formula; symmetry; system; theory; remark; result
film of Ni(001) on Ta-terminated ε-Fe2N-type Ta2N(10−11); -; -; r2SCAN+rVV10; this method failed its lab check; "work of separation 5.21 J/m²; work of adhesion (at most twice the metal's surface energy) 5.21 J/m²; contact angle 38 degrees"
lanthanum orthoborate (LaBO3); R3m, No. 160; -; r2SCAN meta-GGA; -; "electron density of states mass 2.6 m_e; effective density of conduction states at 300 K 1e+20 per cm³; distance to the next conduction band 0.20 eV; hole mass 1.3 m_e; hole density of states mass 1.6 m_e; effective density of valence states at 300 K 4.8e+19 per cm³"
Cu2WO4; P-1, No. 2; interstitial hydrogen atom; r2SCAN with HSE06 band edges; -; "unpaired electrons (charge +1) 0.00; unpaired electrons (charge 0) 1; unpaired electrons (charge -1) 0.00"
R-3m Sb(0001) on P42/mnm MoO2(100), fit 2; -; -; r2SCAN+rVV10; -; "work of separation 0.373 J/m²; shortest distance across 2.83 Å; contact potential -2.07 eV"
C19H15ClN2O; P-1, No. 2; -; r2SCAN+rVV10; -; "energy above hull 274 meV/atom; cohesive energy 5.15 eV/atom; density 1.47 g/cm³"
Ca4OCl6; P63mc, No. 186; hole carriers; r2SCAN + SOC; The holes are so heavy that they may hop rather than move in bands, which the calculation assumes; "Seebeck coefficient at 600 K (doping 1e+18 per cm³) 817 μV/K; Seebeck coefficient at 600 K (doping 1e+19 per cm³) 619 μV/K; Seebeck coefficient at 600 K (doping 1e+20 per cm³) 421 μV/K; Seebeck coefficient at 600 K (doping 1e+21 per cm³) 225 μV/K"
TlFe2Br6Cl2; P-3, No. 147; -; r2SCAN+U+rVV10; -; net magnetic moment 0.82 μB per atom
ZrSe; Pnma, No. 62; -; r2SCAN meta-GGA; -; "permittivity at 633 nm (ε1) 4.8; permittivity at 633 nm (ε2) 15"
cubic calcium zirconium hexafluoride; Fm-3m, No. 225; under biaxial strain of +1.6% in the (001) plane; r2SCAN meta-GGA; -; computed smallest direct gap 7.569 eV
TlNdSe2; R-3m, No. 166; hole carriers; r2SCAN + SOC; -; "Seebeck coefficient at 600 K (doping 1e+18 per cm³) 426 μV/K; Seebeck coefficient at 600 K (doping 1e+19 per cm³) 235 μV/K; Seebeck coefficient at 600 K (doping 1e+20 per cm³) 88 μV/K"
Ti4Ga2GeC; P-3m1; 1 + 1 superlattice; SevenNet-0 (machine-learned potential); -; formation energy -0.65 eV per atom
TiVGeSi3; C2, No. 5; -; DFT (PBEsol); -; net magnetic moment 0.00 μB per atom
VRhCoIr; Pmmm; -; MGGAC; -; "density of states within about 0.2 eV of the Fermi level 0.512 states/eV per atom; mean Fermi velocity 4.564 10⁵ m/s"
trigonal Sm2O2S(0001)/rhombohedral Ba3Nb2O8(0001) stack; -; -; r2SCAN+rVV10; -; "work of separation 0.649 J/m²; shortest distance across 2.36 Å; interface dipole 2.33 eV"
AsS2(10-1); P21, No. 4; outermost layer S, subsurface S and As2S2; r2SCAN+rVV10; -; surface energy 0.21 J/m²
zinc-blende AlSb(110) on cubic Ag3PO4(110); -; -; r2SCAN+rVV10 with HSE06 band edges; -; "valence offset (film less substrate) 1.50 eV; conduction offset (film less substrate) 1.29 eV"
Lu4Zr3O12; P1, No. 1; zirconium self-interstitial; r2SCAN with HSE06 band edges; -; "transition level above valence band (+4/+3) 3.62 eV; transition level below conduction band (+4/+3) 2.33 eV; transition level above valence band (+3/+2) 3.84 eV; transition level below conduction band (+3/+2) 2.11 eV; transition level above valence band (+2/+1) 4.23 eV; transition level below conduction band (+2/+1) 1.72 eV"
cubic BeSe(100) on orthorhombic Pb3O4(100); -; -; r2SCAN+rVV10 with HSE06 band edges; -; "valence offset (film less substrate) 0.76 eV; conduction offset (film less substrate) 2.36 eV"
NiBi2; C2/m, No. 12; under uniaxial strain of +1.6% in the [001] direction; r2SCAN meta-GGA; without LO-TO splitting; highest zone-center phonon frequency 214 cm⁻¹
Cu3F8; P21/c, No. 14; -; r2SCAN meta-GGA; -; "bulk over shear modulus 2.11; longitudinal sound speed 3.97 km/s; transverse sound speed 2.14 km/s; mean sound speed 2.39 km/s; Debye temperature 313 K; minimum lattice thermal conductivity 0.89 W/(m K)"
In2GaTiBr6; P-1, No. 2; -; r2SCAN+U+rVV10; -; net magnetic moment 0.10 μB per atom
NiAuGa4; P4/mmm; -; r2SCAN meta-GGA; -; "permittivity at 633 nm (ε1) -5.0; permittivity at 633 nm (ε2) 15"
K2GeAs2; Ibam; -; HSE06 + SOC; -; undoped Seebeck coefficient (900 K) -186 μV/K
BaCdGaF7; C2/c, No. 15; temperature: 300; r2SCAN meta-GGA; -; "lattice thermal conductivity in its best direction at 300 K by the Boltzmann equation in r2SCAN 0.90 W/(m K); mean lattice thermal conductivity with one isotope of each element at 300 K by the Boltzmann equation in r2SCAN 0.85 W/(m K); share of the heat-carrying phonons' scattering that is by four-phonon collisions at 300 K by the Boltzmann equation in r2SCAN 21.4 %; free path beyond which half of the heat is carried at 300 K by the Boltzmann equation in r2SCAN 5.5 nm; lattice thermal conductivity along a at 300 K by the Boltzmann equation in r2SCAN 0.75 W/(m K); lattice thermal conductivity along b at 300 K by the Boltzmann equation in r2SCAN 0.90 W/(m K)"